Simulation summary

| Formula | Symmetry | Case | Method | Remark | Result |
|---|---|---|---|---|---|
| KInAs2O7 | P-1 | - | r²SCAN | - | K 3p electron count per atom (filled states) 6.0; occupied K 3p band centre relative to the VBM -10.72 eV; In 5s electron count per atom (filled states) 0.5; occupied In 5s band centre relative to the VBM -5.29 eV; In 5p electron count per atom (filled states) 0.7; occupied In 5p band centre relative to the VBM -3.64 eV |
| ordered Hf0.6Ti0.4S2 | - | Cl-on-S substitution (site 3 of 5) in a sheet, 1/20 substitution | r2SCAN+D3(BJ) | - | work function Φ 5.5 eV |
| LiHSeO3 | P212121 | - | r²SCAN | signs depend on the cell's orientation | r63^el -0.21 pm/V; r41^el -0.19 pm/V; r52^el -0.21 pm/V |
| Au3GaTe4 | I-42m | - | PBEsol | - | DOS near E_F (about ±0.4 eV) 0.472 states/eV per atom |